At the r2SCAN level, tetragonal Rb4OsO4 in I4/m shows a quadrupole coupling size (O) of 1.37 MHz and a highest NQR line (O) of 0.367 MHz.